DFT results

Crystal, Space group, Case, Method, Remark, "Largest eigenvalue of κ_lat (r2SCAN+U, phonon BTE, T = 300 K) [W m-1 K-1]", "Average κ_L at 300 K without isotope scattering (r2SCAN+U, phonon BTE) [W m-1 K-1]", r2SCAN+U phonon thermal conductivity in the a direction at 300 K from Boltzmann transport theory [W m-1 K-1], "Lattice thermal conductivity along the b axis at 300 K (BTE, r2SCAN+U) [W m-1 K-1]", c-axis lattice thermal conductivity at 300 K from the Boltzmann transport equation with r2SCAN+U [W m-1 K-1]
MgNiO2, R-3m, "temperature: 300, grain: 20", r2SCAN+U, without scattering by spins, 27.36, 27.37, 27.36, 27.36, 22.69